ReMnGe2 (space group Pmc21) by r2SCAN -> mass per unit volume 10.50 g cm⁻³, decomposition energy ΔEd (compound minus competing phases) 86 meV per atom, E_coh per atom 4.62 eV atom⁻¹, D(EF) 0.55 per eV per atom
NbMnP (space group Pnma) by r2SCAN -> mass per unit volume 7.34 g cm⁻³, decomposition energy ΔEd (compound minus competing phases) -68 meV per atom, E_coh per atom 5.21 eV atom⁻¹, D(EF) 0.51 per eV per atom
amorphous Sb15S85 by r2SCAN+rVV10 -> mass density ρm 2.755 g cm⁻³, Young's modulus 12.063 GPa, mean bond length ⟨d⟩ 2.247 angstrom
Zn2GeSe4 (space group I-4) by r2SCAN+rVV10 -> mass per unit volume 5.26 g cm⁻³, decomposition energy ΔEd (compound minus competing phases) 7 meV per atom, E_coh per atom 3.20 eV atom⁻¹
MnAl2Si (space group P63/mmc) by r2SCAN -> mass per unit volume 4.17 g cm⁻³, decomposition energy ΔEd (compound minus competing phases) 58 meV per atom, E_coh per atom 3.96 eV atom⁻¹, D(EF) 0.30 per eV per atom
Ba2GeAs2 (space group P21/c) by r2SCAN -> mass per unit volume 5.18 g cm⁻³, decomposition energy ΔEd (compound minus competing phases) -15 meV per atom, E_coh per atom 3.83 eV atom⁻¹
TaV6Al (space group Amm2) by r2SCAN -> mass per unit volume 7.51 g cm⁻³
Y2O3 (space group R3) by r2SCAN -> mass per unit volume 4.19 g cm⁻³, E_coh per atom 6.92 eV atom⁻¹; vs experimental value: Y2O3 (cubic, Ia-3): cohesive energy 7.27 eV per atom (atomization enthalpy at 298 K, thermochemical cycle); Y2O3 (cubic, Mn2O3 type, Ia-3): density 5.01 g/cm³ (X-ray cell dimensions)
amorphous Se-Sb-Si-S (23 at.% Sb, 15 at.% Si and 8 at.% S, balance Se) by r2SCAN+rVV10 (remark: a learned potential made the glass) -> mass density ρm 4.165 g cm⁻³, Young's modulus 14.583 GPa, CN_avg 2.567, mean bond length ⟨d⟩ 2.454 angstrom, per-atom formation energy -0.310 eV atom⁻¹
NdGaO3 (space group Pm-3m) by PBEsol -> mass per unit volume 7.767 g cm⁻³, ⟨dNN⟩ 2.071 angstrom, a-axis length 3.826 angstrom, ⟨dNN⟩ (Nd site, 12-fold coordination) 2.705 angstrom; vs experimental value: NdGaO3 (orthorhombic, Pnma): density 7.57 g/cm³ (single crystal)
V2Mn4Al3 (space group P-3m1) by r2SCAN -> mass per unit volume 5.32 g cm⁻³, decomposition energy ΔEd (compound minus competing phases) 15 meV per atom, E_coh per atom 4.01 eV atom⁻¹, D(EF) 0.44 per eV per atom
amorphous Si29.5Al7La2.3O38N23.3 by r2SCAN+rVV10 (remark: a learned potential made the glass) -> mass density ρm 3.011 g cm⁻³, Young's modulus 133.673 GPa, mean cation coordination number 4.197, mean bond length ⟨d⟩ 1.794 angstrom, per-atom formation energy -2.238 eV atom⁻¹
Na3Cu3SeS2 (space group Pmmn) by r2SCAN+rVV10 -> mass per unit volume 4.37 g cm⁻³, decomposition energy ΔEd (compound minus competing phases) 49 meV per atom, E_coh per atom 3.48 eV atom⁻¹
Pt7Al3O6 (space group R-3m) by r2SCAN -> mass per unit volume 13.59 g cm⁻³, decomposition energy ΔEd (compound minus competing phases) 28 meV per atom, D(EF) 0.45 per eV per atom
CsRbCd2Sb2 (space group P4mm) by r2SCAN -> mass per unit volume 5.270 g cm⁻³, ⟨dNN⟩ 3.239 angstrom, a-axis length 4.942 angstrom, c-axis lattice parameter 8.860 angstrom, average bond length from Cd to its 4 closest atoms 2.988 angstrom
Ni3SiS4 (space group C2) by r2SCAN -> mass per unit volume 4.14 g cm⁻³